Simulation summary

Q: What does DFT (LDA) give for rhombohedral NaLiNb2O6 (space group R3)?
A: The unit cell volume (hexagonal axes) is 335.4 Å³, the number of formula units Z is 3 and the volume per atom is 11.18 Å³.

Task: estimate the DFT (r2SCAN) result for orthorhombic Y3PdZn (space group Fmmm).
Answer: unit cell volume (Z = 8) 976.4 Å³

Q: What does r2SCAN+rVV10 give for tetragonal KCo2Se2 (space group I4/mmm)?
A: The volume of the conventional unit cell (Z = 2) is 203.5 Å³.

Task: estimate the rigid-ion Morse (force field) result for monoclinic SiGeO4 (space group P2_1).
Answer: cell volume 211.4 Å³, number of formula units Z 2 and volume per atom 17.62 Å³

Q: What does DFT-PBEsol give for orthorhombic CaMo2O5 (space group Pmmn)?
A: The conventional cell volume is 204.3 Å³ and the number of formula units Z is 2.

Q: What does DFT (r2SCAN) give for orthorhombic La2Zn4InGa (space group Pmm2)?
A: The volume of the unit cell is 171.2 Å³ and the number of atoms in the cell is 8.

Q: What does DFT (r2SCAN) give for γ-MoNi3?
A: The volume of the conventional unit cell is 92.33 Å³ and the number of formula units Z is 2.

Q: What does HISS give for monoclinic CuAuAg4 (space group C2/m)?
A: The unit cell volume is 202.1 Å³ and the number of atoms in the cell is 12.

Q: What does DFT (r2SCAN) give for rhombohedral ScC (space group R-3c)?
A: The unit cell volume (hexagonal axes) is 463.7 Å³, the number of atoms in the cell is 36 and the volume per atom is 12.88 Å³.

Q: What does DFT (r2SCAN) give for tetragonal NdZnPO (space group P4/nmm)?
A: The unit cell volume (Z = 2) is 140.4 Å³.

Q: What does DFT (LDA) give for Zn3WN4 (space group P-43m)?
A: The volume of the unit cell is 92.88 Å³ and the number of formula units Z is 1.

Q: What does r2SCAN+rVV10 give for CsLi4AlAs2S (space group Cmce)?
A: The conventional cell volume (Z = 16) is 2942 Å³.

Task: estimate the DFT (r2SCAN) result for tetragonal Sb2PBi (space group I-42d).
Answer: volume of the conventional unit cell 425.2 Å³ and number of formula units Z 4

Q: What does DFT-PBE give for L11 PtCu?
A: The unit-cell volume (hexagonal axes) is 83.69 Å³ and the number of atoms in the cell is 6.

Q: What does PET-OMat-S+D3(BJ) (machine-learned potential) give for InN (space group F-43m)?
A: The unit cell volume (8 atoms) is 126.1 Å³.

Q: What does DFT-PBE give for antiperovskite Ni3ZnN?
A: The unit cell volume is 53.34 Å³ and the number of formula units Z is 1.

Task: estimate the r2SCAN+rVV10 result for Cu2PtCl6 (space group C2/m).
Answer: unit cell volume (18 atoms) 411.8 Å³ and volume per atom 22.88 Å³

Task: estimate the DFT-PBEsol result for trigonal NiZnGe2 (space group P-3m1).
Answer: unit-cell volume 61.85 Å³ and number of atoms in the cell 4

Task: estimate the DFT (r2SCAN) result for Rh3AgSn2 (space group P-3m1).
Answer: unit cell volume (Z = 1) 97.62 Å³

Task: estimate the vdW-DF2 result for trigonal Mg3Sb2.
Answer: unit cell volume (5 atoms) 144.2 Å³ and volume per atom 28.84 Å³

Q: What does vdW-DF2 give for tetragonal ScRuSn5 (space group P4/mmm)?
A: The volume of the conventional unit cell is 187.8 Å³ and the number of atoms in the cell is 7.

Q: What does optB86b-vdW give for beta-SnF2 (space group P2_12_12_1)?
A: The cell volume V is 208.0 Å³ and the number of atoms in the cell is 12.

Task: estimate the DFT (r2SCAN) result for orthorhombic V5CrRu6 (space group Cmmm).
Answer: volume of the conventional unit cell (24 atoms) 322.6 Å³ and volume per atom 13.44 Å³

Q: What does B3LYP give for pyrite-type SiAs2 (space group Pa-3)?
A: The unit cell volume is 232.6 Å³ and the number of formula units Z is 4.